compound; space group; method; remark; result
MnV2S4Se2; P3m1; LDA; another spin order may be lower; magnetic moment 1.88 μB per formula unit
nickel gallium antimonide Ni2Ga3Sb; R-3m; r2SCAN; -; net moment per formula unit 0.00 μB
TlP5 (thallium pentaphosphide); Pmc21; r2SCAN; -; total spin moment 0.00 μB per formula unit
ScTa5C5; C2/m; r2SCAN; -; total magnetic moment 0.00 μB per formula unit